Computed values

compound	symmetry	functional	result
LiScVF6	P4_2nm, No. 102	HSE06	sizes of the largest moments within atomic spheres (V) 2.27 μB
LiCoFeO4	Imma, No. 74	HSE06	sizes of the largest moments within atomic spheres (Fe) 1.89 μB
TaTe2 (tantalum ditelluride)	P-6m2, No. 187	HSE06	sizes of the largest moments within atomic spheres (Ta) 0.44 μB
Ce2N2H	P-3m1, No. 164	HSE06	sizes of the largest moments within atomic spheres (Ce) 0.52 μB
KAgMnI4	I-4, No. 82	HSE06	sizes of the largest moments within atomic spheres (Mn) 4.57 μB
Ti2Se3	P-31c	HSE06	sizes of the largest moments within atomic spheres (Ti) 0.80 μB
MgCrO3	P-1, No. 2	HSE06	sizes of the largest moments within atomic spheres (Cr) 1.67 μB
ordered VI0.5Br2.5	P1, No. 1	HSE06	sizes of the largest moments within atomic spheres (V) 1.81 μB
NaVO(AsO4)	P2_1/c, No. 14	HSE06	sizes of the largest moments within atomic spheres (V) 0.73 μB
Zr11VO24	Pmm2, No. 25	HSE06	sizes of the largest moments within atomic spheres (V) 0.78 μB
BaPtTaO6	P312	HSE06	sizes of the largest moments within atomic spheres (Pt) 0.36 μB; sizes of the largest moments within atomic spheres (O) 0.17 μB
Gd3MoO7	P212121	HSE06	sizes of the largest moments within atomic spheres (Gd) 6.87 μB; sizes of the largest moments within atomic spheres (Mo) 0.47 μB
Ca2MnInO5	P2_1, No. 4	HSE06	sizes of the largest moments within atomic spheres (Mn) 3.22 μB
Rb3Mn2Cl4F3	Imm2, No. 44	HSE06	sizes of the largest moments within atomic spheres (Mn) 4.24 μB
SrCoOsO6	P312, No. 149	HSE06	sizes of the largest moments within atomic spheres (Os) 0.44 μB
Li4MnTiO6	C2, No. 5	HSE06	sizes of the largest moments within atomic spheres (Mn) 2.63 μB